First-principles data

r2SCAN predicts that the (104) surface of PrMn2GeSi in I4mm has an E_surf of 1.3 J m-2.
r2SCAN+SOC gives Al₂SbAs in I4̄2d, #122 an intrinsic a-axis thermopower at 900 K of -236 uV/K and a S_c (undoped, 900 K) of -121 uV/K.
r2SCAN+rVV10 with HSE06 band edges predicts that the sillenite Bi₁₂GeO₂₀ (110)/tetragonal AlInAs₂ (112) [zincblende (110)] interface has a barrier height for holes going from Bi₁₂GeO₂₀ to AlInAs₂ of -2.17 eV.
r2SCAN predicts that SrLaPt8B2 in P6/mmm has a La quadrupolar coupling magnitude of 85.7 MHz, a highest zero-field quadrupole resonance frequency of the La nuclei of 18.4 MHz and a B-site field-gradient asymmetry parameter of 0.00.
r2SCAN gives Ti₂NbFe in P4/mmm, #123 a K_0 of 137 GPa.
r2SCAN+rVV10 predicts that Nb₂SiTe₄ in P1̄, #2 has an electron effective mass of 0.43 m0.
HSE06+SOC gives electrons in Ag4(SO4)Te in P213 a Seebeck coefficient (1e+18 cm⁻³ doping, 300 K) of -353 uV/K, a Seebeck coefficient (1e+19 cm⁻³ doping, 300 K) of -168 uV/K and a Seebeck coefficient (1e+20 cm⁻³ doping, 300 K) of -49 uV/K.
r2SCAN predicts that K₂Ti(IO₃)₆ in R3̄, #148 (temp. 300 K) has a heat-carrier mean free path (median) of 11 nm, a median heat-carrier speed of 1.9 km/s and a median τ of heat-carrying phonons of 5.0 ps.
r2SCAN gives the (051) Pt₃Al₄Si₄ surface in Ibam, #72 a work function φ of 4.7 eV.
r2SCAN predicts that AgCaCoH₆ in F4̄3m, #216 has an average ε_∞ of 5.201, a polarization-averaged long-wavelength refractive index of 2.281 and an optical birefringence (extraordinary minus ordinary) of 0.000.
r2SCAN with HSE06 band edges gives VRh₃ deposited on Si (110) (remark: this method failed its lab check) an n-type Schottky barrier of 0.67 eV and a p-type Schottky barrier of 0.45 eV.
r2SCAN+U shifted to the HSE06 gap gives Cs₂NiAtO₆ in C2/m, #12 a n (λ = 589 nm, E at 13° to a) of 1.85, a n_b(589 nm) of 1.88 and a refractive index at 11° from [001] at a wavelength of 589 nm of 2.21.
r2SCAN predicts that YNb₂Fe₉ in R3̄m, #166 has a volume per atom of 14 Å^3/atom.
HSE06 predicts that Cr(NH₃)₄ICl₂ in C2/m, #12 has a calculated band-gap energy of 4.1 eV.
r2SCAN gives La₇Zn₃ in C2/m, #12 a K_0 of 35 GPa.
HSE06 predicts that Ag₂CuAsS₄ in I4̄, #82 has a calculated band-gap energy of 1.3 eV.